Calculated properties

[r2SCAN+rVV10] Au3Sn2Sb2 (C2/m): density of states at the Fermi level = 0.38 per eV per atom
[r2SCAN+rVV10] Rb3CaCe2Se6 (C2/m): density of states at the Fermi level = 0.91 per eV per atom
[r2SCAN] BaGd2Sc2O7 (P4_2/mnm), at 600 K: lattice heat conductivity = 2.1 W/m-K, isotopically pure lattice thermal conductivity = 2.1 W/m-K, lattice thermal conductivity at a crystallite size of 100 nm = 1.8 W/m-K, phonon thermal diffusivity D_ph = 0.75 mm²/s, constant-volume heat capacity = 2.83 MJ/(m³ K), specific-heat-weighted anharmonic phonon linewidth in percent of frequency = 6.6
[PBEsol] Ag4C4N4Te3S (Pm), +1.5% biaxial strain in the (001) plane: median of the energy distribution of optical transitions = 5.067 eV, strain energy per atom = 0.835 meV/atom, ⟨σ_∥⟩ (tension positive) = 0.490 GPa
[DD-RSH-CAM] CaFe2O4-type magnesium aluminium oxide, lithium incorporated on the magnesium sublattice (remark: further charges may be stable): transition level ε(0/−1) measured from the VBM = 1.89 eV, transition level ε(0/−1) measured down from the CBM = 7.19 eV
[r2SCAN+rVV10] K2LaPaTe4 (P2/m): largest spin magnetic moment in an atom-centered sphere = 1.51 Bohr magnetons
[r2SCAN+rVV10] AlWO4(20-1) deposited on tungsten diselenide (0001): work of separation W_sep = 0.327 J/m², shortest film–substrate distance = 2.98 Å
[r2SCAN+rVV10 with HSE06 band edges] film of strontium molybdate (101) on hafnium trisulfide (001): valence band offset E_v(SrMoO4) − E_v(HfS3) = -0.35 eV, conduction band offset E_c(SrMoO4) − E_c(HfS3) = 2.89 eV
[HSE06] Cu2CdSiSe2S2 (Fmm2): calculated bandgap energy = 1.90 eV
[r2SCAN+rVV10] lanthanum monoselenide (100) deposited on HgCdTe2(001) [zincblende (100)]: shortest film–substrate distance = 3.12 Å, interface dipole barrier = -1.51 eV
[r2SCAN] AgPdRhO4 (Imma), (001) surface, ending in half a plane of Ag over 2 O, from the bulk band edges: conduction band minimum below the vacuum level = 4.49 eV
[HSE06 + spin-orbit coupling] Cu2MgSiS4 (I-42m), holes: Seebeck coefficient α for a doping density of 1e+18/cm³ at 300 K = 574 μV/K, Seebeck coefficient α for a doping density of 1e+19/cm³ at 300 K = 378 μV/K, Seebeck coefficient α for a doping density of 1e+20/cm³ at 300 K = 199 μV/K, Seebeck coefficient α for a doping density of 1e+21/cm³ at 300 K = 92 μV/K
[r2SCAN] LaMn2GeC (Cmcm): EFG tensor eigenvalue V_zz for C = -2.14 ×10²¹ V/m², C quadrupolar asymmetry parameter η_Q = 0.30
[HSE06] α-quartz silicon(IV) oxide, arsenic incorporated on the silicon sublattice neighboring boron incorporated on the silicon sublattice (remark: the host may rearrange around As_Si–B_Si(-2)): spin magnetic moment in the -2 charge state = 0 Bohr magnetons
[HSE06] Cu6SnWSe8 (F-43m), antisite tin on the copper sublattice (remark: further charges may be stable): transition level ε(+1/0) measured from the VBM = 1.03 eV, transition level ε(+1/0) measured down from the CBM = 0.02 eV
[HSE06] elemental silicon (Si), tin at a substitutional site neighboring an interstitial oxygen atom: association energy ((Sn_Si-O_i)^{0} from Sn_Si^{0} + O_i^{0}, positive = bound) = -0.13 eV
[r2SCAN] Ba2ThTcO6 (Fm-3m): site-averaged Tc spin moment (incl. induced contributions) = 2.95 Bohr magnetons
[r2SCAN] Zn5In (P4/mmm): bandwidth of hyperbolic dispersion = 0.00 eV, interband ε_2 averaged over 800–2500 nm = 57
[r2SCAN] Co4AlGe (Pmc2_1): density of states at the Fermi level = 0.56 per eV per atom
[r2SCAN] CsNaHg2F8 (P-1): minimum Hg–F interatomic distance = 2.04 Å, minimum Na–F interatomic distance = 2.39 Å, minimum Cs–F interatomic distance = 2.90 Å
[r2SCAN] CdB2GeO6 (R-3): lowest Γ-point phonon frequency excluding acoustic modes (imaginary reported as negative) = 142.1 1/cm, average high-frequency dielectric constant = 3.410, static refractive index n(0) averaged over directions = 1.847, double refraction (n_e − n_o) = -0.113
[r2SCAN+rVV10 shifted to the HSE06 gap] Pb2US4Br (C2/m): refractive index extrapolated to infinite wavelength = 2.79, electronic contribution to the dielectric constant = 7.76, 589 nm refractive index = 3.13, optical anisotropy Δn in the long-wavelength limit = 0.414, birefringence at 589 nm = 0.602, direct absorption edge (α = 1 μm⁻¹) = 2.27 eV
[PET-MAD-S 1.6 (machine-learned potential)] In4Se5S (Pm): lowest Γ-point phonon frequency excluding acoustic modes (imaginary reported as negative) = 25.83 1/cm
[r2SCAN] VCoPt14 (P4/mmm): ρλ along the worst axis = 10.2 ×10⁻¹⁶ Ω m², spin polarization of the current = 1 %